Simulation summary

Compound & Symmetry & Theory & Remark & Energy of formation [eV/atom] & expt. \\
\hline
RbNaO & P4/nmm & DFT (r2SCAN) & - & -1.21 & - \\
Fr2AuSbCl6 & Fm-3m & r2SCAN+rVV10 & - & -1.43 & - \\
Nb$_4$VS$_8$ & P6$_3$/mmc & DFT (r2SCAN) & - & -1.37 & - \\
HfAl$_4$C$_4$ & P$\bar{3}$m1 & DFT (r2SCAN) & - & -0.40 & - \\
CaPu$_4$O$_{12}$ & C2/m & r2SCAN+U & - & -2.81 & - \\
HfV$_2$In & P4/mmm & SCAN & not the ground state; doubtful & 0.07 & - \\
Na$_2$AmSe$_3$ & C2/m & r2SCAN+rVV10 & - & -1.42 & - \\
La$_3$P & Pnma & r2SCAN+rVV10 & - & -0.88 & - \\
Mg$_3$CdS$_3$Se & Pmmm & DFT (PBEsol) & - & -1.18 & - \\
TlSbSe2 & P21/m & r2SCAN+rVV10 & - & -0.39 & - \\
K2AuAgS2 & C2/m & r2SCAN+D3(BJ) & - & -0.81 & - \\
β-aluminum telluride & - & r2SCAN+rVV10 & - & -0.52 & Al2Te3 (phase not stated): formation enthalpy = -78 kcal/mol (298 K, combustion microbomb calorimetry) \\